{"formula": "CrVO4-type iron orthovanadate", "xc": "r2SCAN", "unit cell volume [Å³]": 284.4, "number of atoms in the cell": 24, "volume per atom [Å³]": 11.85}
{"formula": "L12 In3Y", "xc": "LDA", "unit cell volume [Å³]": 92.13, "number of atoms in the cell": 4}
{"formula": "Sn2YIn", "sg": "P4/mmm, tetragonal", "xc": "HSE06", "conventional cell volume (Z = 1) [Å³]": 101.7}
{"formula": "In8CuAuNi2", "sg": "P422, tetragonal", "xc": "HSE06", "conventional cell volume (12 atoms) [Å³]": 236.8, "volume per atom [Å³]": 19.73}